According to MACE-MPA-0 (machine-learned potential), Mg2ZnHgSe2Te2 (Amm2) has a unit cell volume of 488.4 Å³ and a number of formula units Z of 2.

At the MACE-MPA-0 (machine-learned potential) level, Ti3W (Fm-3m) shows a unit cell volume of 260.7 Å³, a number of formula units Z of 4 and a volume per atom of 16.29 Å³.

At the r²SCAN level, CoSnAs (P2_1/c) shows a unit cell volume of 214.4 Å³ and a number of formula units Z of 4.

At the r2SCAN+D3(BJ) level, Nb2SnTe6 (C2/m) shows a unit-cell volume (18 atoms) of 480.8 Å³.